First-principles data

With DFT-r2SCAN, we obtain for MgCaSrF6 (P-31c, No. 163) an electron Frohlich coupling of 5.40, an electron polaron binding of 236 meV, an electron polaron mass of 2.8 m_e and a mean longitudinal polar phonon of 40 meV.
Calculations on Sn2BeMgP4 (I-4, No. 82) with DFT-r2SCAN yield an electron Frohlich coupling of 0.209, an electron polaron binding of 9.2 meV, an electron polaron mass of 0.28 m_e, a hole Frohlich coupling of 0.272, a hole polaron binding of 12 meV and a hole polaron mass of 0.44 m_e.
Calculations on SnK2As2S6 (P-3, No. 147) with r2SCAN+rVV10 and r2SCAN yield an electron Frohlich coupling of 1.31, an electron polaron binding of 39 meV, an electron polaron mass of 0.64 m_e, a hole Frohlich coupling of 2.64, a hole polaron binding of 80 meV and a hole polaron mass of 3.4 m_e.
With r2SCAN+rVV10 and r2SCAN, we obtain for In2Te5 (C2/m) an electron Frohlich coupling of 1.02, an electron polaron binding of 13 meV, an electron polaron mass of 0.37 m_e and a mean longitudinal polar phonon of 12 meV.
With DFT-r2SCAN, we obtain for GaNa3S3 (P21/c, No. 14) an electron Frohlich coupling of 2.07, an electron polaron binding of 63 meV, an electron polaron mass of 0.46 m_e, a hole Frohlich coupling of 5.31, a hole polaron binding of 171 meV and a mean longitudinal polar phonon of 29 meV.
Calculations on Cu2BiLaO2Se2 (P4mm, No. 99) with DFT-r2SCAN yield an electron Frohlich coupling of 0.827, an electron polaron binding of 23 meV, an electron polaron mass of 0.23 m_e, a hole Frohlich coupling of 2.23, a hole polaron binding of 64 meV and a hole polaron mass of 2.3 m_e.
With r2SCAN+rVV10 and r2SCAN, we obtain for La2ZrSe5 (Pnma) an electron Frohlich coupling of 1.21, an electron polaron binding of 29 meV, an electron polaron mass of 0.94 m_e, a hole Frohlich coupling of 0.940, a hole polaron binding of 22 meV and a hole polaron mass of 0.51 m_e.
Calculations on ZnMoO4 (C2/c) with r2SCAN+rVV10 and r2SCAN yield an electron Frohlich coupling of 4.65, an electron polaron binding of 283 meV, a hole Frohlich coupling of 3.08, a hole polaron binding of 182 meV, a hole polaron mass of 3.3 m_e and a mean longitudinal polar phonon of 57 meV.
With DFT-r2SCAN, we obtain for ZnO (R3m, No. 160) an electron Frohlich coupling of 0.722, an electron polaron binding of 51 meV, an electron polaron mass of 0.22 m_e, a hole Frohlich coupling of 2.03 and a hole polaron binding of 145 meV.
With DFT-r2SCAN, we obtain for Cd4MgO5 (I4/m, No. 87) an electron Frohlich coupling of 1.07, an electron polaron binding of 56 meV, an electron polaron mass of 0.22 m_e, a hole Frohlich coupling of 2.98, a hole polaron binding of 161 meV and a mean longitudinal polar phonon of 51 meV.
With DFT-r2SCAN, we obtain for V2PdO6 (C2/c, No. 15) an electron Frohlich coupling of 1.21, an electron polaron binding of 105 meV, an electron polaron mass of 2.5 m_e, a hole Frohlich coupling of 1.20, a hole polaron binding of 104 meV and a hole polaron mass of 2.7 m_e.
With r2SCAN+rVV10 and r2SCAN, we obtain for o'-P2O5 an electron Frohlich coupling of 1.80, an electron polaron binding of 181 meV, an electron polaron mass of 0.80 m_e, a hole Frohlich coupling of 5.36 and a mean longitudinal polar phonon of 98 meV.
With r2SCAN+rVV10 and r2SCAN, we obtain for CdNdCsTe3 (Cmcm, No. 63) an electron Frohlich coupling of 1.81, an electron polaron binding of 30 meV, an electron polaron mass of 0.82 m_e, a hole Frohlich coupling of 1.71, a hole polaron binding of 28 meV and a hole polaron mass of 0.66 m_e.
Calculations on BaGaAlO4 (C2) with DFT-r2SCAN yield an electron Frohlich coupling of 2.98, an electron polaron binding of 135 meV, an electron polaron mass of 0.80 m_e, a hole Frohlich coupling of 7.43 and a mean longitudinal polar phonon of 43 meV.
Calculations on MgBi4O9 (P2/c, No. 13) with DFT-r2SCAN yield an electron Frohlich coupling of 2.19, an electron polaron binding of 110 meV, an electron polaron mass of 1.4 m_e, a hole Frohlich coupling of 3.29 and a hole polaron binding of 171 meV.
With DFT-r2SCAN, we obtain for BiSr2SbO6 (C2/m, No. 12) an electron Frohlich coupling of 1.91, an electron polaron binding of 110 meV, an electron polaron mass of 0.63 m_e, a hole Frohlich coupling of 3.39 and a hole polaron binding of 201 meV.
Calculations on KP (P212121, No. 19) with r2SCAN+rVV10 and r2SCAN yield an electron Frohlich coupling of 1.81, an electron polaron binding of 36 meV, an electron polaron mass of 0.91 m_e, a hole Frohlich coupling of 2.58, a hole polaron binding of 52 meV and a hole polaron mass of 2.2 m_e.
With DFT-r2SCAN, we obtain for BaSrW2O8 (I-4m2) an electron Frohlich coupling of 4.10, an electron polaron binding of 172 meV, an electron polaron mass of 2.9 m_e and a mean longitudinal polar phonon of 40 meV.
Calculations on BaSbF5 (Pbcm, No. 57) with DFT-r2SCAN yield an electron Frohlich coupling of 4.26, an electron polaron binding of 196 meV, an electron polaron mass of 2.1 m_e, a hole Frohlich coupling of 8.11 and a mean longitudinal polar phonon of 43 meV.
With DFT-r2SCAN, we obtain for Ca5ZnO6 (C2/m) an electron Frohlich coupling of 2.73, an electron polaron binding of 145 meV, an electron polaron mass of 0.75 m_e and a mean longitudinal polar phonon of 51 meV.
With DFT-r2SCAN, we obtain for SiP2O7 (P63/m, No. 176) an electron Frohlich coupling of 1.86, an electron polaron binding of 208 meV, an electron polaron mass of 0.75 m_e, a hole Frohlich coupling of 4.03, a hole polaron binding of 465 meV and a hole polaron mass of 8.6 m_e.
Calculations on pseudowollastonite-type SrSiO3 with DFT-r2SCAN yield an electron Frohlich coupling of 2.76, an electron polaron binding of 154 meV, an electron polaron mass of 0.83 m_e, a hole Frohlich coupling of 13.5 and a mean longitudinal polar phonon of 54 meV.
With r2SCAN+rVV10 and r2SCAN, we obtain for talc (Mg3Si4O12H2) (P-1, No. 2) an electron Frohlich coupling of 1.81, an electron polaron binding of 176 meV, an electron polaron mass of 0.70 m_e and a mean longitudinal polar phonon of 95 meV.
With DFT-r2SCAN, we obtain for TaGaBa2O6 (Fm-3m, No. 225) an electron Frohlich coupling of 3.44, an electron polaron binding of 262 meV, an electron polaron mass of 3.7 m_e, a hole Frohlich coupling of 3.58, a hole polaron binding of 274 meV and a hole polaron mass of 4.5 m_e.